DFT results

Ba₂LaSbO₆ (Fm3̄m), in the unit cell of Ba₂TbSbO₆ by GGA-PBEsol → avg. NN distance rNN 2.194 Å, ⟨dNN⟩ (La site, 6-fold coordination) 2.257 Å